formula & symmetry & theory & result \\
\hline
tetragonal BaIr$_{4}$Ge$_{6}$ & I$\bar{4}$2m & DFT (r2SCAN) & unit cell volume 409.0 Å³; number of formula units Z 2; volume per atom 18.59 Å³ \\
tetragonal TaZnAl$_{2}$ & I$\bar{4}$m2 & DFT (PBEsol) & unit cell volume 122.8 Å³; number of atoms in the cell 8 \\
LaScO3 & R3c & DFT (PBEsol) & cell volume V (hexagonal axes) 394.2 Å³; number of atoms in the cell 30 \\
hexagonal aluminum diboride & P6/mmm & SevenNet-0 (machine-learned potential) & unit cell volume (Z = 1) 25.66 Å³ \\
cubic LiBaBiTeO$_{6}$ & F$\bar{4}$3m & DFT (r2SCAN) & unit-cell volume (Z = 4) 507.0 Å³ \\
AgIn2PTe2 & I-4m2 & PET-OMAD-S (machine-learned potential) & cell volume V (12 atoms) 363.9 Å³ \\
orthorhombic Pu$_{2}$Si$_{3}$ & Cmcm & DFT (r2SCAN) & conventional cell volume 405.0 Å³; number of atoms in the cell 20 \\
Sn3Bi2 & Pn-3m & DFT (PBEsol) & volume of the conventional unit cell 374.0 Å³; number of atoms in the cell 10; volume per atom 37.40 Å³ \\
tetragonal CoGa$_{3}$ & P4$_{2}$/mnm & SCAN & cell volume V (16 atoms) 240.7 Å³; volume per atom 15.05 Å³ \\
monoclinic NaLuSeS & P2/m & hybrid DFT (HSE06) & cell volume V (Z = 2) 187.4 Å³ \\
monoclinic RuBi$_{2}$FeO$_{6}$ & C2/m & vdW-DF-cx & cell volume 243.3 Å³; number of atoms in the cell 20 \\
monoclinic In$_{4}$As$_{2}$S$_{3}$ & Cc & r2SCAN+rVV10 & unit-cell volume 1984 Å³; number of atoms in the cell 72 \\